{"compound": "O3ScY", "space_group": "R3c, no. 161", "method": "MACE-MPA-0+D3(BJ) (machine-learned potential)", "unit-cell volume (hexagonal axes) [Å³]": 388.0, "number of formula units Z": 6}
{"compound": "Ba2CaZn", "space_group": "Cmm2, no. 35", "method": "HISS+SOC", "volume of the conventional unit cell (8 atoms) [Å³]": 363.0}
{"compound": "titanium orthosilicate", "space_group": "Pmn21, no. 31", "method": "SCAN", "unit cell volume [Å³]": 108.9, "number of formula units Z": 2, "volume per atom [Å³]": 9.072}
{"compound": "DyFeB", "space_group": "P4/nmm", "method": "r2SCAN+rVV10", "volume of the unit cell (6 atoms) [Å³]": 93.00, "volume per atom [Å³]": 15.50}